Calculated properties

Q: What does DD-RSH-CAM give for ordered Ga0.5Al0.5Sb (R3m)?
A: The computed band gap by DD-RSH-CAM is 1.16 eV.